DFT (PBEsol) gives Ti5Si3C in P63/mcm, No. 193 a volume of the conventional unit cell of 242.8 Å³ and a number of atoms in the cell of 18.

DFT (r2SCAN) gives Y2O2CN2 in P-3m1, No. 164 a volume of the conventional unit cell (Z = 1) of 97.37 Å³ and a volume per atom of 13.91 Å³.